r2SCAN predicts that KSbBr2F4 (P4_2/m) has a unit cell volume (16 atoms) of 420.5 Å³.
r2SCAN gives ZnSrAsF (P4/nmm) a volume of the conventional unit cell of 153.1 Å³, a number of atoms in the cell of 8 and a volume per atom of 19.14 Å³.
PBE gives vanadium(III) nitride (VN) (P6_3mc) a unit cell volume (4 atoms) of 43.12 Å³ and a volume per atom of 10.78 Å³.
MEAM (force field) gives Al3Pt2 (P-3m1) a unit cell volume (Z = 1) of 81.16 Å³ and a volume per atom of 16.23 Å³.
HISS+SOC predicts that Li2MgSiSe4 (I-42m) has a conventional cell volume of 371.1 Å³ and a number of formula units Z of 2.
r2SCAN gives CsPbI2Br (Pnma) a volume of the unit cell of 922.6 Å³ and a number of atoms in the cell of 20.
r2SCAN predicts that Fe6ZrP4 (P-6m2) has a unit cell volume of 123.8 Å³ and a number of atoms in the cell of 11.
PBEsol gives copper silver sulfide (AgCuS) (Cmcm) a unit cell volume of 210.8 Å³ and a number of formula units Z of 4.
r2SCAN predicts that SrS3O9 (P2_1) has a conventional cell volume of 382.2 Å³, a number of formula units Z of 2 and a volume per atom of 14.70 Å³.
PBE+D3(BJ) predicts that SnMoSe2S2 (P-6m2) has a conventional cell volume of 123.7 Å³ and a number of formula units Z of 1.
PBE+U gives Fe7Sr2F18 (P-1) a cell volume V of 372.1 Å³ and a number of atoms in the cell of 27.
r2SCAN gives TaHf2BiO8 (P2) a cell volume of 154.8 Å³, a number of formula units Z of 1 and a volume per atom of 12.90 Å³.
SevenNet-l3i5 (machine-learned potential) gives TiFe2SrO6 (R32) a cell volume V (hexagonal axes, 30 atoms) of 351.7 Å³.
HSE06 predicts that MgMo3 (Pm-3n) has a cell volume of 124.3 Å³ and a number of formula units Z of 2.
PBE gives cubic boron monophosphide a unit cell volume (8 atoms) of 94.23 Å³ and a volume per atom of 11.78 Å³.
LDA gives ruthenium diselenide (RuSe2) (P6_3/mmc) a unit cell volume (6 atoms) of 115.2 Å³.
CHGNet 0.3.0 (machine-learned potential) gives BaAl4 (I4/mmm) a volume of the unit cell of 239.3 Å³, a number of atoms in the cell of 10 and a volume per atom of 23.93 Å³.
PET-OMat-S+D3(BJ) (machine-learned potential) predicts that hexagonal moly disilicide has a volume of the conventional unit cell (9 atoms) of 117.6 Å³.
PET-OMat-S (machine-learned potential) predicts that GaNb4SiN2 (P-6m2) has a unit cell volume (8 atoms) of 113.3 Å³.
PBEsol+U gives zincblende zinc monoselenide a volume of the unit cell of 180.4 Å³ and a number of formula units Z of 4.
HISS predicts that Ga2NP (R3m) has a volume of the conventional unit cell (hexagonal axes, Z = 6) of 366.6 Å³.
r2SCAN predicts that Gd3GeO5N (Cmc2_1) has a cell volume of 559.2 Å³, a number of atoms in the cell of 40 and a volume per atom of 13.98 Å³.
PW91 predicts that SiO2 (P1) has a volume of the unit cell of 208.2 Å³ and a number of formula units Z of 4.
r2SCAN gives Ge2O3 (R-3) a cell volume (hexagonal axes, 30 atoms) of 417.3 Å³ and a volume per atom of 13.91 Å³.